Simulation summary

With r2SCAN+D3(BJ), we obtain for Cd2BiSbO6 (R-3) a volume of the unit cell (hexagonal axes) of 422.1 Å³ and a number of formula units Z of 3.
Calculations on HfTi3CN3 (Pm-3m) with PET-OMAD-S (machine-learned potential) yield a volume of the unit cell (Z = 1) of 80.29 Å³ and a volume per atom of 10.04 Å³.
Calculations on DyCu7Al5 (Imm2) with r2SCAN meta-GGA yield a volume of the unit cell (26 atoms) of 369.5 Å³ and a volume per atom of 14.21 Å³.
Calculations on Ga2AsSb (P-4m2) with optB88-vdW yield a volume of the unit cell (4 atoms) of 92.17 Å³.
Calculations on HfZn (Pm-3m) with r2SCAN meta-GGA yield a volume of the unit cell of 35.26 Å³ and a number of formula units Z of 1.
Calculations on WBe2 (P6/mmm) with DFT (PBE) yield a volume of the unit cell of 30.78 Å³ and a number of atoms in the cell of 3.
Calculations on Ba2DyBiO6 (Fm-3m) with DFT (PBE) yield a volume of the unit cell of 655.2 Å³ and a number of atoms in the cell of 40.
With HSE06 hybrid DFT, we obtain for Sb2Se5 (C2/c) a volume of the unit cell (Z = 4) of 810.0 Å³.
Calculations on TlAlSi2Te6 (P1) with r2SCAN+rVV10 yield a volume of the unit cell (10 atoms) of 331.6 Å³.
With HSEsol, we obtain for Rb2ZnSb2Te5 (C2/m) a volume of the unit cell (40 atoms) of 1423 Å³.
With DFT (PBEsol), we obtain for hexagonal Na3Sb a volume of the unit cell of 231.8 Å³ and a number of formula units Z of 2.
Calculations on orthorhombic α-CuSCN with OFR2 yield a volume of the unit cell of 507.5 Å³, a number of atoms in the cell of 32 and a volume per atom of 15.86 Å³.